First-principles data

r2SCAN+SOC predicts that n-type carriers in triclinic CuAlCOCl$_{4}$ in P$\bar{1}$, No. 2 (remark: The electrons are so heavy that they may hop rather than move in bands, which the calculation assumes) has an absolute Seebeck coefficient S(T = 900 K) at doping level N = 1e+18 cm⁻³ of -849 μV/K, an absolute Seebeck coefficient S(T = 900 K) at doping level N = 1e+19 cm⁻³ of -650 μV/K, an absolute Seebeck coefficient S(T = 900 K) at doping level N = 1e+20 cm⁻³ of -452 μV/K and an absolute Seebeck coefficient S(T = 900 K) at doping level N = 1e+21 cm⁻³ of -252 μV/K. HSE06+SOC gives holes in layered perovskite K$_{2}$MgF$_{4}$ (remark: The holes are so heavy that they may hop rather than move in bands, which the calculation assumes) an absolute Seebeck coefficient S(T = 300 K) at doping level N = 1e+18 cm⁻³ of 763 μV/K, an absolute Seebeck coefficient S(T = 300 K) at doping level N = 1e+19 cm⁻³ of 565 μV/K, an absolute Seebeck coefficient S(T = 300 K) at doping level N = 1e+20 cm⁻³ of 368 μV/K and an absolute Seebeck coefficient S(T = 300 K) at doping level N = 1e+21 cm⁻³ of 186 μV/K. r2SCAN shifted to the HSE06 gap predicts that ZnO has a calculated blueshift of the absorption onset from the bandgap of 0.01 eV, an absorption threshold for vertical transitions at α = 10 μm⁻¹ of 3.20 eV, a coefficient of direct absorption for 589 nm light of 0.00 per μm and a limiting efficiency of a 0.5-micrometre-thick solar cell based on the direct absorption spectrum of 11.5 %. r2SCAN with HSE06 band edges gives substitutional Co on the Sn site in orthorhombic SrSnO$_{3}$ in Imma, No. 74 (remark: further charges may be stable; The perfect crystal gains by a distortion that a defect or a carrier set off in another calculation, so it is probably unstable at 0 K, and these numbers are for the undistorted form) a zero-phonon transition energy for electron capture by the q = +1 defect of 2.29 eV, a Franck-Condon shift d$_{FC}$ for capture of an electron by a center of charge +1 of 0.59 eV, a mean phonon energy E$_{ph}$ for capture of an electron by the +1 charge state of 72 meV, a HR factor S, lower limit (e⁻ capture, charge state +1) of 8.3, a classical energy barrier to non-radiative electron capture by the defect in charge state +1 of 1.21 eV and a photoluminescence peak energy for radiative recombination of a conduction-band electron with the defect in charge state +1 of 1.70 eV. r2SCAN+U gives CsPdPuCl6 in P312 a closest Pd–Cl contact distance of 2.55 Å, a closest Pu–Cl contact distance of 2.73 Å and a closest Cs–Cl contact distance of 3.49 Å. r2SCAN shifted to the HSE06 gap predicts that orthorhombic CaHf(PO$_{4}$)$_{2}$ in Pnma, No. 62 has a refractive index in the long-wavelength limit of 1.69, a high-frequency relative permittivity of 2.87, an index of refraction n for 589 nm light of 1.71, a long-wavelength refractive-index anisotropy of 0.042, a birefringence at a wavelength of 589 nm of 0.043 and a V-number of 65. r2SCAN+rVV10 predicts that monoclinic LaPI in C2/m, No. 12 has a formation energy relative to the convex hull of 70 meV atom⁻¹, an atomisation energy per atom of 4.63 eV/atom, a density of 4.66 g/cc and a formation energy per atom including spin-orbit coupling of -1.543 eV/atom. r²SCAN predicts that the (1 0 0) facet of orthorhombic SmAlO$_{3}$ in Pnma, No. 62 has a surface energy per unit area of 1.74 J/m². HSE06 predicts that trigonal Sr$_{2}$CN$_{2}$F$_{2}$ in P$\bar{3}$m1, No. 164 (+1% uniaxial strain along [1-100]) has a calculated lowest direct band-gap energy E$_{dir}$ of 4.936 eV, a strain-induced change in total energy of 0.371 meV atom⁻¹ and a uniaxial stress σ (positive in tension) of 0.703 GPa. r2SCAN+rVV10 predicts that Cs2Li2ZrTe4 in C222 has a centre of gravity of the occupied Te 5p states with respect to the top of the valence band of -1.55 eV. optB88-vdW gives a neutral Au-on-Cu antisite defect (next to 1 Au, 1 Cu and 6 Sn) in trigonal AuCu$_{3}$Sn$_{2}$Bi$_{2}$ in P3m1, No. 156 (32-atom cell, from the pure elements) (remark: doubtful: it includes the strain energy of another functional's geometry) a formation energy E$_{f}$ of -0.13 eV. r²SCAN gives monoclinic PdAs$_{2}$ in C2/c, No. 15 a mean on-site interatomic force constant (IFC) for Pd of 168 N/m and a mean on-site interatomic force constant (IFC) for As of 191 N/m. r2SCAN+rVV10 with HSE06 band edges gives a H interstitial defect in orthorhombic Ge$_{2}$S$_{3}$ in Pnma, No. 62 (in the growth that favours it most) (remark: further charges may be stable) a defect formation energy of the +1 charge state for E$_{F}$ at the valence band edge of 0.44 eV and a defect formation energy of the -1 charge state for E$_{F}$ at the valence band edge of 2.54 eV. rSCAN gives rhombohedral CaCu$_{3}$SiGe$_{3}$O$_{12}$ in R$\bar{3}$, No. 148 a highest spin moment of any atom of 0.655 μB. Boltzmann equation in r2SCAN+U predicts that hexagonal VO in P6$_{3}$/mmc, No. 194 (temperature: 300) has a mean phonon Γ/ω at room temperature (r2SCAN+U BTE) of 0.69 % and a κ$_{C}$/(κ$_{P}$ + κ$_{C}$) at room temperature (r2SCAN+U phonon BTE) of 0.20 %. r²SCAN gives Zr2NiPt in Amm2 a closest Zr–Ni contact distance of 2.71 Å and a closest Ni–Pt contact distance of 2.74 Å. r²SCAN gives orthorhombic YZn$_{2}$Tl in Cmcm, No. 63 a volume of 20.6 Å^3/atom. r²SCAN gives Pt6CuZn5 in Immm an interband contribution to ε$_{2}$ at 0.5 eV of 38, an interband contribution to ε$_{2}$ at 0.75 eV of 17, an interband contribution to ε$_{2}$ at 1 eV of 15, an interband contribution to ε$_{2}$ at 1.25 eV of 15, an interband contribution to ε$_{2}$ at 1.5 eV of 15 and an interband contribution to ε$_{2}$ at 2 eV of 16. r²SCAN predicts that the (10$\bar{1}$0) facet of Ti$_{2}$AlN MAX phase has a CO adsorption energy using the regularized-restored SCAN (r²SCAN) functional of -1.661 eV. r²SCAN predicts that tetragonal Zr$_{2}$TaTc$_{2}$C$_{3}$ in I4/mmm, No. 139 has a rigidity modulus of 176.1 GPa and a modulus of elasticity in tension of 434 GPa. r2SCAN+rVV10 gives Rb2ReBr5Cl in I4mm an effective mass of holes in the a–b plane of 2.6 m_0 and a hole effective mass along c of 1.3 m_0. HSE06 predicts that trigonal AuPbBi in P3m1, No. 156 (remark: doubtful: it relaxed to a cell whose proportions differ from the given one's by over 8%) has a volume of 29.9 Å^3/atom. r2SCAN+rVV10 with HSE06 band edges predicts that P6/mmm TaB2(0001) on Cmc21 Si2N2O(110) (remark: this method failed a lab check: a barrier's change between two metals on one substrate) has a Φ$_{Bn}$ of 3.17 eV and a Φ$_{Bp}$ of 3.48 eV. r²SCAN predicts that Pd7SnGe2 in I4/mmm has an interband contribution to ε$_{2}$ at 0.5 eV of 78, an interband contribution to ε$_{2}$ at 0.75 eV of 33, an interband contribution to ε$_{2}$ at 1 eV of 21, an interband contribution to ε$_{2}$ at 1.25 eV of 24, an interband contribution to ε$_{2}$ at 1.5 eV of 22 and an interband contribution to ε$_{2}$ at 2 eV of 19.